When tetragonal Zr4GeP in P4/mcc, no. 124 is calculated with r²SCAN, the colour CIELAB (L*) is 77, the colour CIELAB (a*) is 2, the colour CIELAB (b*) is 3 and the colour CIELAB (C*) is 4.